Simulation summary

When monoclinic Au₂Ba₈P (C2/m, No. 12) is calculated with r²SCAN, the density is 4.57 g/cm³.
We ran LDA on rhombohedral PdAg₆ (R3̄, No. 148) and found that its bulk modulus is 149 GPa.
When rhombohedral In₂SbTe₄ (R3̄m, No. 166) is calculated with PBEsol with the coupling to phonons, the Sommerfeld coefficient γ is 6.41 mJ/(mol K²).
We ran r2SCAN+rVV10 on Na2Pb3NpSe6 (C2/m) and found that its distance to the next valence band of its spin is 0.13 eV.
We ran HSE06 + spin-orbit coupling on Cu9SbAs2S12 (I-42m) and found that its undoped Seebeck coefficient (a, 300 K) is -279 μV/K, its undoped Seebeck coefficient (a, 600 K) is -113 μV/K, its undoped Seebeck coefficient (a, 900 K) is -68 μV/K, its undoped Seebeck coefficient (c, 300 K) is 362 μV/K, its undoped Seebeck coefficient (c, 600 K) is 346 μV/K and its undoped Seebeck coefficient (c, 900 K) is 297 μV/K.
When tetragonal PbB₂S₄ (I422, No. 97) is calculated with MACE-MPA-0 (machine-learned potential), the lowest optical phonon at the zone centre (negative if imaginary) is 31.45 cm⁻¹.
When cubic Ni₂MgGe (Fm3̄m, No. 225) is calculated with GGA-PBEsol, the theoretical band gap is 0.0 eV.
When a vacancy on the F sublattice in monoclinic SnZrF₆ (P2/c, No. 13) (4g site at (0.11, 0.2, 0.03), under growth conditions most favorable to the defect) is calculated with r2SCAN+rVV10 with HSE06 band edges (remark: further charges may be stable), the formation energy with Fermi level at valence band top (charge +1) is -1.74 eV, the formation energy with Fermi level at valence band top (charge 0) is 1.75 eV and the formation energy with Fermi level at valence band top (charge -1) is 6.01 eV.
When GaN with an a-Al₂Ti₂O₇ overlayer is calculated with r²SCAN (remark: a learned potential made the glass), the insulator density is 3.14 g/cm³ and the insulator's optical permittivity is 3.65.
When orthorhombic PtLa₂O₄ (Cmce, No. 64) is calculated with HSE06 + spin-orbit coupling, the undoped conductivity over relaxation time (900 K) is 0.00026 ×10¹⁸ per Ω m s.
When trigonal GaScCu₂O₄ (P3̄m1, No. 164) (absolute temperature 300 K) is calculated with r²SCAN, the lattice thermal conductivity within one 100 nm grain (a) is 8.5 W/(m K), the lattice thermal conductivity within one 100 nm grain (b) is 8.5 W/(m K) and the lattice thermal conductivity within one 100 nm grain (c) is 13 W/(m K).
When trigonal Pt₂HfSe₃Te₃ (P3m1, No. 156) is calculated with BEEF-vdW, the density of states within about 0.2 eV of the Fermi level is 0.244 states/eV per atom.